{"compound": "SrCaAuSn", "space_group": "F4̄3m, No. 216", "method": "r2SCAN", "Sr 4d partial density of states at the Fermi level per eV per Sr atom": 0.37, "Ca 3d partial density of states at the Fermi level per eV per Ca atom": 0.34, "Au 5d partial density of states at the Fermi level per eV per Au atom": 0.11, "Sn 5s partial density of states at the Fermi level per eV per Sn atom": 0.014, "Sn 5p partial density of states at the Fermi level per eV per Sn atom": 1.11}
{"compound": "LiSr₈Cu₁₅O₁₆", "space_group": "C2/m, No. 12", "method": "HSE06", "net magnetization [Bohr magnetons per atom]": 0.00}
{"compound": "CsCdSbP₂", "space_group": "C2/m, No. 12", "method": "PET-MAD-S 1.6 (machine-learned potential)", "atomic volume [Å³ per atom]": 30.8}
{"compound": "Zr₄Rh₃Au", "space_group": "Imm2, No. 44", "method": "r2SCAN", "second-order elastic constant C44 [GPa]": 51.7, "second-order elastic constant C55 [GPa]": 18.0, "second-order elastic constant C66 [GPa]": 71.4}
{"compound": "La₂IrPd", "space_group": "Amm2, No. 38", "method": "r2SCAN", "E_f [eV/atom]": -0.86}
{"compound": "Mg₁₄ZnNiO₁₆", "space_group": "P4/mmm, No. 123", "method": "r2SCAN+U and HSE06", "frequency of the highest polar LO mode [cm⁻¹]": 707}
{"compound": "Nb₆Mo₅Mn", "space_group": "Immm, No. 71", "system": "neutral Mn on the Mo site (site 1 of 3), 24-atom host supercell, chemical potentials taken from the elemental phases", "method": "HSE06", "remark": "doubtful: it includes the strain energy of another functional's geometry", "formation enthalpy [eV]": 1.63}
{"compound": "NiSn₄", "space_group": "Fmmm, No. 69", "method": "HSE12s", "atomic volume [Å³ per atom]": 23.4}
{"compound": "Ruddlesden-Popper Ba₂SnO₄", "system": "Ba on the Sn site", "method": "r2SCAN with HSE06 band edges", "(2−/−) double acceptor level above the valence band [eV]": 2.33, "(2−/−) double acceptor level below the conduction band [eV]": 2.04}
{"compound": "Bi₁₂CoO₂₀", "space_group": "I23, No. 197", "method": "r2SCAN+U", "V_zz(Bi) [×10²¹ V/m²]": -62.5, "Bi quadrupolar asymmetry parameter η_Q": 0.19, "Bi NQCC (absolute value) [MHz]": 638, "highest Bi NQR frequency [MHz]": 106, "V_zz(Co) [×10²¹ V/m²]": 0.00}
{"compound": "Ga₅As₃Te₃", "space_group": "Pmm2, No. 25", "method": "HSE06", "calculated band-gap energy [eV]": 0.40}
{"compound": "MoₓW₁₋ₓS₂ (x = 0.5)/MoTeSe bilayer", "method": "r2SCAN+rVV10", "binding energy per unit area [meV/Å²]": 17.60, "separation between the two sheets [Å]": 3.44, "interface dipole Δ [eV]": -0.008}
{"compound": "BaCe₂NiS₅", "space_group": "I4/mcm, No. 140", "method": "r2SCAN", "shortest Ni–S bond length [Å]": 2.24, "shortest Ce–S bond length [Å]": 2.81, "shortest Ba–S bond length [Å]": 3.38}
{"compound": "NaI", "space_group": "Fm3̄m, No. 225", "method": "RPBE", "ε_∞": 3.12, "experiment": "electronic permittivity 2.91 (rock-salt, square of optical refractive index)"}
{"compound": "Y₄Cu₂AuSb₈", "space_group": "I4̄2m, No. 121", "method": "r2SCAN", "optical reflectivity R at 450 nm [%]": 50, "optical reflectivity R at 550 nm [%]": 49, "optical reflectivity R at 633 nm [%]": 48, "optical reflectivity R at 650 nm [%]": 48}
{"compound": "Ti₄FeRu₃", "space_group": "Pmmm, No. 47", "method": "r2SCAN", "titanium 3d occupation number per atom": 2.8, "titanium 3d band centre (filled states only, Fermi level at zero) [eV]": -2.57, "iron 3d occupation number per atom": 6.9, "iron 3d band centre (filled states only, Fermi level at zero) [eV]": -1.87, "ruthenium 4d occupation number per atom": 7.4, "ruthenium 4d band centre (filled states only, Fermi level at zero) [eV]": -3.02}
{"compound": "amorphous Hf80Si12Y8 oxynitride with 34% N", "method": "r2SCAN+rVV10", "remark": "a learned potential made the glass", "density [g cm⁻³]": 8.774, "Young's modulus of elasticity [GPa]": 148.407, "average coordination number of the cations": 5.865, "average bond length [Å]": 2.115, "formation energy per atom [eV/atom]": -2.927}
{"compound": "Ag2AuTlTiO4", "space_group": "P-42m", "method": "PBEsol", "lowest optical phonon frequency at Γ (imaginary shown as negative) [cm⁻¹]": -102.1}
{"compound": "Mo₄AlGeC₂", "space_group": "P6̄m2, No. 187", "system": "lattice fixed to that of Nb₄AlGeC₂", "method": "PBEsol", "bulk elastic modulus [GPa]": 142}
{"compound": "TbAg₂O₄", "space_group": "C2/c, No. 15", "method": "r2SCAN", "shortest Ag–O bond length [Å]": 2.00, "shortest Tb–O bond length [Å]": 2.38}
{"compound": "PtAg", "space_group": "R3̄m, No. 166", "system": "lattice fixed to that of PtPd", "method": "PBEsol", "remark": "without LO-TO splitting", "highest-frequency Γ mode without LO–TO splitting [cm⁻¹]": 236}
{"compound": "VRhIrPt", "space_group": "Pmmm, No. 47", "method": "r2SCAN", "unscreened plasma energy of the conduction electrons [eV]": 5.79, "minimum principal-axis bare plasma energy ħω_p,min [eV]": 5.70, "localized surface plasmon resonance quality factor −ε_1/ε_2 at 633 nm": 0.02, "α_s (opaque sample) [%]": 32, "luminous transmittance of a 10 nm thick film [%]": 7, "width of the hyperbolic region [eV]": 0.00}
{"compound": "LaMoO₄F", "space_group": "C2/m, No. 12", "method": "r2SCAN", "shear elastic modulus [GPa]": 16.4, "Young's modulus of elasticity [GPa]": 45.3, "Poisson ratio": 0.38, "density [g cm⁻³]": 4.05, "modulus of hydrostatic compression [GPa]": 62.4, "universal anisotropy index A^U": 5.2}
{"compound": "In₄GeSb₂Te", "space_group": "I4̄2m, No. 121", "method": "r2SCAN", "atomic volume [Å³ per atom]": 34.0}